[DFT (r2SCAN)] Mg6Si2SO (C2/m): cell volume per atom = 17.8 Å^3/atom
[DFT (r2SCAN)] Au3SiP7 (P2_1/m, no. 11): average Bader charge of Au = -0.20 e, average Bader charge of Si = 1.26 e, average Bader charge of P = -0.09 e
[DFT (r2SCAN)] AgMn(SeO4)2 (P-1, no. 2): mean local plus induced spin moment per Mn atom = 4 Bohr magnetons
[r²SCAN+U] Ba4Mn3CmO12 (C2/m, no. 12): highest spin moment in any atom-centred sphere = 5.44 Bohr magnetons
[DFT (r2SCAN)] Ag2BiSbSe4 (I-4m2, no. 119): d_NN(Sb–Se) = 2.87 Å, d_NN(Ag–Se) = 2.88 Å, d_NN(Bi–Se) = 2.88 Å
[r²SCAN with HSE06 band edges] In3GaN4 (Cm, no. 8), In vacancy (V_{In}), site 2a at 0 0 0 (remark: further charges may be stable): unpaired-electron count n_unp at a net charge of +3 = 0.00, unpaired-electron count n_unp at a net charge of +2 = 1, unpaired-electron count n_unp at a net charge of +1 = 0.00
[DFT (r2SCAN)] CaNi2Pd (R-3m, no. 166): average volume of calcium atoms by Bader partitioning = 12.7 Å^3, average volume of nickel atoms by Bader partitioning = 15.3 Å^3, average volume of palladium atoms by Bader partitioning = 18.9 Å^3
[r²SCAN+rVV10] Sr2PaScAs4 (P2/m, no. 10): zz component of the Sc electric-field-gradient tensor in its principal axis system = 0.35 ×10²¹ V/m², electric field gradient asymmetry η at the scandium nucleus = 0.66, Sc quadrupolar coupling magnitude = 1.85 MHz, highest ν_NQR(Sc) = 0.379 MHz